TiNi4Pt3 (I4/mmm); DFT-r2SCAN; m(Ti) -0.14 μB; m(Ni) 0.22 μB
Fe4Co8Ga3Si (R-3m); DFT-r2SCAN; m(Si) -0.04 μB